Calculated properties

Q: What does r2SCAN+rVV10 with HSE06 band edges give for a vertical MoS2/GaS heterostructure of monolayers (remark: this method failed a lab check: barrier for holes)?
A: The VBO (GaS − MoS2) is -0.578 eV.

Task: estimate the r2SCAN+rVV10 with HSE06 band edges result for a vertical Mo0.25W0.75Te2/In2Se3-oct heterostructure of monolayers (remark: unreliable, as it has next to no gap; this method failed a lab check: barrier for holes).
Answer: VBO (In2Se3-oct − Mo0.25W0.75Te2) -1.77 eV

Task: estimate the r2SCAN+rVV10 with HSE06 band edges result for a vertical GaS/phosphorene heterostructure of monolayers (remark: this method failed a lab check: barrier for holes).
Answer: VBO (phosphorene − GaS) 1.42 eV

Q: What does r2SCAN+rVV10 with HSE06 band edges give for a vertical PtSSe/SnSb2Te4 heterostructure of monolayers (remark: this method failed a lab check: barrier for holes)?
A: The VBO (SnSb2Te4 − PtSSe) is 0.880 eV.

Task: estimate the r2SCAN+rVV10 with HSE06 band edges result for a vertical CdI2/PtO2 heterostructure of monolayers (remark: this method failed a lab check: barrier for holes).
Answer: VBO (PtO2 − CdI2) -1.48 eV

Task: estimate the r2SCAN+rVV10 with HSE06 band edges result for a vertical PtTe2/PtSe2 heterostructure of monolayers (remark: this method failed a lab check: barrier for holes).
Answer: VBO (PtSe2 − PtTe2) -1.122 eV

Task: estimate the r2SCAN+rVV10 with HSE06 band edges result for a vertical Mo0.25W0.75Te2/SnS2 heterostructure of monolayers (remark: unreliable, as it has next to no gap; this method failed a lab check: barrier for holes).
Answer: VBO (SnS2 − Mo0.25W0.75Te2) -2.44 eV

Q: What does r2SCAN+rVV10 with HSE06 band edges give for a vertical Mo0.5W0.5Se2/MoTe2 heterostructure of monolayers (remark: this method failed a lab check: barrier for holes)?
A: The VBO (MoTe2 − Mo0.5W0.5Se2) is 0.331 eV.

Q: What does r2SCAN+rVV10 with HSE06 band edges give for a vertical SnS2/MoSeS heterostructure of monolayers (remark: this method failed a lab check: barrier for holes)?
A: The VBO (MoSeS − SnS2) is 1.071 eV.

Q: What does r2SCAN+rVV10 with HSE06 band edges give for a vertical MoS2/ZrNBr heterostructure of monolayers (remark: this method failed a lab check: barrier for holes)?
A: The VBO (ZrNBr − MoS2) is -0.764 eV.

Task: estimate the r2SCAN+rVV10 with HSE06 band edges result for a vertical AlOCl/In2Se3-tet heterostructure of monolayers (remark: this method failed a lab check: barrier for holes).
Answer: VBO (In2Se3-tet − AlOCl) 3.41 eV

Q: What does r2SCAN+rVV10 with HSE06 band edges give for a vertical ZrS3/WS2 heterostructure of monolayers (remark: this method failed a lab check: barrier for holes)?
A: The VBO (WS2 − ZrS3) is 0.734 eV.